Calculated properties

| formula | space group | method | remark | result |
|---|---|---|---|---|
| Zn2NF | Pna21, no. 33 | r²SCAN | - | stiffness matrix element C11 101 GPa; stiffness matrix element C12 34.7 GPa; stiffness matrix element C13 41.0 GPa; stiffness matrix element C22 39.6 GPa; stiffness matrix element C23 34.0 GPa; stiffness matrix element C33 63.1 GPa |
| ordered MgTe0.5Se0.5 | P3m1, no. 156 | r2SCAN+rVV10 and r2SCAN | - | stiffness matrix element C11 64.6 GPa; stiffness matrix element C12 35.8 GPa; stiffness matrix element C13 30.3 GPa; stiffness matrix element C33 68.5 GPa; stiffness matrix element C44 12.7 GPa; stiffness matrix element C14 -1.0 GPa |
| ZnVO(SeO3)2 | P21/c, no. 14 | r2SCAN+U | - | stiffness matrix element C46 7.1 GPa |
| C10H16Cl4Se | C2/c, no. 15 | r2SCAN+rVV10 | - | stiffness matrix element C11 27.7 GPa; stiffness matrix element C12 4.0 GPa; stiffness matrix element C13 8.6 GPa; stiffness matrix element C22 20.7 GPa; stiffness matrix element C23 10.2 GPa; stiffness matrix element C33 24.4 GPa |
| SrCoTeO5 | C2/c, no. 15 | r2SCAN+U | elastically unstable | stiffness matrix element C46 47.8 GPa |
| NdRhSi2 | Cmcm, no. 63 | r²SCAN | - | stiffness matrix element C11 184 GPa; stiffness matrix element C12 85.9 GPa; stiffness matrix element C13 84.0 GPa; stiffness matrix element C22 224 GPa; stiffness matrix element C23 106 GPa; stiffness matrix element C33 191 GPa |
| BaCaCuO3 | C2/m | r²SCAN | - | stiffness matrix element C44 43.6 GPa; stiffness matrix element C55 46.1 GPa; stiffness matrix element C66 67.5 GPa; stiffness matrix element C15 16.1 GPa; stiffness matrix element C25 7.1 GPa; stiffness matrix element C35 -1.8 GPa |
| Sr4Pd3Cu | Pmm2, no. 25 | r²SCAN | - | stiffness matrix element C11 61.7 GPa; stiffness matrix element C12 30.3 GPa; stiffness matrix element C13 25.8 GPa; stiffness matrix element C22 63.6 GPa; stiffness matrix element C23 31.7 GPa; stiffness matrix element C33 54.5 GPa |